First-principles data

Q: What does r2SCAN with HSE06 band edges give for an Al-on-Hf substitution in ordered Hf<sub>0.875</sub>Ti<sub>0.125</sub>O<sub>2</sub> [P1] (1a (0.01, 0.52, 0.06)) (remark: further charges may be stable)?
A: The E<sub>ZPL</sub> (electron capture, initial charge 0) is 3.81 eV, the Franck–Condon relaxation energy on electron trapping by the 0 charge state is 1.34 eV, the mean phonon energy of the q → q − 1 electron-capture transition with q = 0 is 53 meV, the lower-bound Huang-Rhys factor for capture of an electron by the defect with charge 0 is 25.3, the classical NMP barrier (e⁻ capture, initial charge state 0) is 1.14 eV and the free-to-bound emission peak (radiative electron capture, initial q = 0) is 2.47 eV.

Task: estimate the DFT-PBEsol result for TiTaAl [P63/mmc].
Answer: formation energy from the elements -0.3 eV/atom

Task: estimate the r2SCAN+U result for MgNiNpO6 [C2/c].
Answer: distance to the convex hull 151 meV/atom and D<sub>calc</sub> 6.74 g/cm^3

Q: What does r2SCAN with HSE06 band edges give for a N interstitial in beta-Al<sub>2</sub>Ca<sub>3</sub>N<sub>4</sub>?
A: The number of unpaired electrons per defect of charge +2 is 1, the number of unpaired electrons per defect of charge 0 is 1 and the number of unpaired electrons per defect of charge -1 is 0.00.

Q: What does r2SCAN+rVV10 give for MnSrCsS<sub>4</sub> [P2<sub>1</sub>/m]?
A: The hole eff. mass (a direction) is 0.82 m₀, the m*<sub>h</sub>,b is 1.3 m₀ and the effective hole mass along the ab-plane normal is 8.8 m₀.

Q: What does DFT (r2SCAN) give for Al<sub>4</sub>CoY [Pmma]?
A: The nearest-neighbour Co–Al distance is 2.28 Å and the nearest-neighbour Y–Co distance is 2.86 Å.

Task: estimate the r2SCAN+rVV10 result for SmPrNBr<sub>3</sub> [C2/m].
Answer: 4p orbital population per Br atom (occupied states) 5.3 and occupied Br 4p band center relative to the valence band maximum -2.66 eV

Q: What does r2SCAN+U give for MnNiBi<sub>2</sub>O<sub>6</sub> [C2/c]?
A: The Δa/a<sub>0</sub> in percent at a ΔV/V<sub>0</sub> of 1% is 0.36, the percent change in lattice parameter b per 1% change in volume is 0.43 and the percent change in lattice parameter c per 1% change in volume is 0.24.